Calculated properties

YIrGe2 (yttrium iridium germanide) in Immm by r²SCAN with spin–orbit coupling (remark: The undoped crystal's own electrons and holes change the coefficient by 10 μV/K or more up to 10²¹ per cm³ at 300 K, up to 10²¹ at 600 K and up to 10²¹ at 900 K, and the second set's often at heavier doping and lower temperature too. Those values, of which some even have their sign reversed, hang on the overlap, and on giving electrons and holes the same relaxation time. HSE06 gives these bands no gap) -> undoped conductivity over relaxation time (c, 300 K) 95 ×10¹⁸ per Ω m s, undoped conductivity over relaxation time (c, 600 K) 94 ×10¹⁸ per Ω m s, undoped conductivity over relaxation time (c, 900 K) 92 ×10¹⁸ per Ω m s
InSnTe (indium tin telluride) in R-3m by r²SCAN with spin–orbit coupling (remark: The undoped crystal's own electrons and holes change the coefficient by 10 μV/K or more up to 10¹⁸ per cm³ at 300 K, up to 10¹⁹ at 600 K and up to 10¹⁹ at 900 K, and the second set's often at heavier doping and lower temperature too. Those values, of which some even have their sign reversed, hang on the gap, and on giving electrons and holes the same relaxation time. r2SCAN usually makes a gap too narrow. HSE06 gives these bands a gap of 0.20 eV) -> undoped conductivity over relaxation time (a, 300 K) 0.14 ×10¹⁸ per Ω m s, undoped conductivity over relaxation time (a, 600 K) 0.59 ×10¹⁸ per Ω m s, undoped conductivity over relaxation time (a, 900 K) 1.5 ×10¹⁸ per Ω m s, undoped conductivity over relaxation time (c, 300 K) 0.53 ×10¹⁸ per Ω m s, undoped conductivity over relaxation time (c, 600 K) 1.6 ×10¹⁸ per Ω m s, undoped conductivity over relaxation time (c, 900 K) 3.0 ×10¹⁸ per Ω m s
Sr2Ca3Sb4 (strontium calcium antimonide) in P21/c by r²SCAN with spin–orbit coupling (remark: The undoped crystal's own electrons and holes change the coefficient by 10 μV/K or more up to 10¹⁸ per cm³ at 300 K, up to 10²⁰ at 600 K and up to 10²⁰ at 900 K, and the second set's often at heavier doping and lower temperature too. Those values, of which some even have their sign reversed, hang on the gap, and on giving electrons and holes the same relaxation time. r2SCAN usually makes a gap too narrow. HSE06 gives these bands a gap of 0.52 eV) -> undoped conductivity over relaxation time (best conducting, 300 K) 0.044 ×10¹⁸ per Ω m s, undoped conductivity over relaxation time (best conducting, 600 K) 1.7 ×10¹⁸ per Ω m s, undoped conductivity over relaxation time (best conducting, 900 K) 6.5 ×10¹⁸ per Ω m s, undoped conductivity over relaxation time (second, 300 K) 0.033 ×10¹⁸ per Ω m s, undoped conductivity over relaxation time (second, 600 K) 1.2 ×10¹⁸ per Ω m s, undoped conductivity over relaxation time (second, 900 K) 4.9 ×10¹⁸ per Ω m s
SrAg2O4 (strontium silver oxide) in I41/a by r²SCAN with spin–orbit coupling (remark: The undoped crystal's own electrons and holes change the coefficient by 10 μV/K or more up to 10¹⁹ per cm³ at 900 K, and the second set's often at heavier doping and lower temperature too. Those values hang on the gap, and on giving electrons and holes the same relaxation time. r2SCAN usually makes a gap too narrow. HSE06 gives these bands a gap of 2.47 eV; The holes are so heavy that they may hop rather than move in bands, which the calculation assumes) -> undoped conductivity over relaxation time (900 K) 0.0051 ×10¹⁸ per Ω m s
AuSbO3 in C2/m by HSE06 with spin–orbit coupling -> undoped conductivity over relaxation time (best conducting, 300 K) 0.00029 ×10¹⁸ per Ω m s, undoped conductivity over relaxation time (best conducting, 600 K) 0.059 ×10¹⁸ per Ω m s, undoped conductivity over relaxation time (best conducting, 900 K) 0.44 ×10¹⁸ per Ω m s, undoped conductivity over relaxation time (second, 300 K) 0.00022 ×10¹⁸ per Ω m s, undoped conductivity over relaxation time (second, 600 K) 0.045 ×10¹⁸ per Ω m s, undoped conductivity over relaxation time (second, 900 K) 0.34 ×10¹⁸ per Ω m s
Sr5CaTe6 (strontium calcium telluride) in C2/m by r²SCAN with spin–orbit coupling -> undoped conductivity over relaxation time (best conducting, 900 K) 0.00010 ×10¹⁸ per Ω m s, undoped conductivity over relaxation time (second, 900 K) 0.00010 ×10¹⁸ per Ω m s, undoped conductivity over relaxation time (third, 900 K) 0.00010 ×10¹⁸ per Ω m s
BaAg2GeSe2S2 in C2 by HSE06 with spin–orbit coupling -> undoped conductivity over relaxation time (best conducting, 600 K) 1.3e-05 ×10¹⁸ per Ω m s, undoped conductivity over relaxation time (best conducting, 900 K) 0.0016 ×10¹⁸ per Ω m s, undoped conductivity over relaxation time (second, 600 K) 1.1e-05 ×10¹⁸ per Ω m s, undoped conductivity over relaxation time (second, 900 K) 0.0014 ×10¹⁸ per Ω m s, undoped conductivity over relaxation time (third, 600 K) 7.4e-06 ×10¹⁸ per Ω m s, undoped conductivity over relaxation time (third, 900 K) 0.00095 ×10¹⁸ per Ω m s
Ag2S3 (silver sulfide) in Fdd2 by HSE06 with spin–orbit coupling -> undoped conductivity over relaxation time (900 K) 0.00016 ×10¹⁸ per Ω m s
Ca4Bi2Te (calcium bismuth telluride) in I-42d by r²SCAN with spin–orbit coupling (remark: The undoped crystal's own electrons and holes change the coefficient by 10 μV/K or more up to 10¹⁸ per cm³ at 900 K, and the second set's often at heavier doping and lower temperature too. Those values hang on the gap, and on giving electrons and holes the same relaxation time. r2SCAN usually makes a gap too narrow. HSE06 gives these bands a gap of 1.19 eV) -> undoped conductivity over relaxation time (600 K) 0.00066 ×10¹⁸ per Ω m s, undoped conductivity over relaxation time (900 K) 0.029 ×10¹⁸ per Ω m s
RhSb3 (rhodium antimonide) in Im-3 by r²SCAN with spin–orbit coupling (remark: The undoped crystal's own electrons and holes change the coefficient by 10 μV/K or more up to 10¹⁸ per cm³ at 300 K, up to 10¹⁹ at 600 K and up to 10¹⁹ at 900 K, and the second set's often at heavier doping and lower temperature too. Those values hang on the gap, and on giving electrons and holes the same relaxation time. HSE06 gives these bands a gap of 0.09 eV) -> undoped conductivity over relaxation time (300 K) 0.45 ×10¹⁸ per Ω m s, undoped conductivity over relaxation time (600 K) 1.7 ×10¹⁸ per Ω m s, undoped conductivity over relaxation time (900 K) 3.4 ×10¹⁸ per Ω m s
Li3Ag2Ge3 in Pn-3m by r²SCAN with spin–orbit coupling (remark: The undoped crystal's own electrons and holes change the coefficient by 10 μV/K or more up to 10²¹ per cm³ at 300 K, up to 10²¹ at 600 K and up to 10²¹ at 900 K, and the second set's often at heavier doping and lower temperature too. Those values, of which some even have their sign reversed, hang on the overlap, and on giving electrons and holes the same relaxation time. r2SCAN can close a real gap. HSE06 gives these bands no gap) -> undoped conductivity over relaxation time (300 K) 390 ×10¹⁸ per Ω m s, undoped conductivity over relaxation time (600 K) 410 ×10¹⁸ per Ω m s, undoped conductivity over relaxation time (900 K) 440 ×10¹⁸ per Ω m s
Ba5Sb3F in I4/mcm by r²SCAN with spin–orbit coupling (remark: The undoped crystal's own electrons and holes change the coefficient by 10 μV/K or more up to 10¹⁸ per cm³ at 900 K, and the second set's often at heavier doping and lower temperature too. Those values hang on the gap, and on giving electrons and holes the same relaxation time. r2SCAN usually makes a gap too narrow. HSE06 gives these bands a gap of 0.95 eV) -> undoped conductivity over relaxation time (a, 600 K) 0.0032 ×10¹⁸ per Ω m s, undoped conductivity over relaxation time (a, 900 K) 0.069 ×10¹⁸ per Ω m s, undoped conductivity over relaxation time (c, 600 K) 0.0013 ×10¹⁸ per Ω m s, undoped conductivity over relaxation time (c, 900 K) 0.033 ×10¹⁸ per Ω m s